Calculated properties

When Y2BiS (R-3m) is calculated with DFT-r2SCAN, the magnetic moment is 0.00 μB per formula unit.

When cubic trivanadium silicide is calculated with LAK (remark: in its own antiferromagnetic order), the magnetic moment is 0.00 μB per formula unit.

We ran DFT-PBEsol on LaB2C (R-3m) and found that its magnetic moment is 0.00 μB per formula unit.

When Mn3ZnGe2 (#191) is calculated with DFT-PBEsol (remark: doubtful; another spin order may be lower), the magnetic moment is 4.81 μB per formula unit.

We ran r2SCAN+rVV10 on TlBi (#221) and found that its magnetic moment is 0.00 μB per formula unit.

When TaBeB (P-6m2) is calculated with DFT-r2SCAN, the magnetic moment is 0.00 μB per formula unit.

When KBa2CeF8 (#119) is calculated with r2SCAN+U, the magnetic moment is 1.00 μB per formula unit.

We ran DFT-r2SCAN on GaAl4GeSb4 (I-4) and found that its magnetic moment is 0.00 μB per formula unit.

When Sr3Ti4Mn2O15 (#12) is calculated with PBE+U (remark: another spin order may be lower), the magnetic moment is 6.10 μB per formula unit.

We ran DFT-HSE06 on TiMn2S6 (#12) (remark: other calculations of this phase find no net moment) and found that its magnetic moment is 6.00 μB per formula unit.

When PuIn2 (#227) is calculated with DFT-PBEsol (remark: another spin order may be lower), the magnetic moment is 5.88 μB per formula unit.

We ran HSE06+D3 on calcium tellurite (#148) and found that its magnetic moment is 0.00 μB per formula unit.

We ran DFT-r2SCAN on Rb4KZn3F12 (#229) and found that its magnetic moment is 1.0 μB per formula unit.

When Fe2CuAl2 (R-3m) is calculated with DFT-r2SCAN, the magnetic moment is 0.00 μB per formula unit.

When Ti10C9Sb2 (#164) is calculated with DFT-r2SCAN, the magnetic moment is 0.00 μB per formula unit.

We ran r2SCAN+rVV10 on TaReTe4 (#59) and found that its magnetic moment is 0.00 μB per formula unit.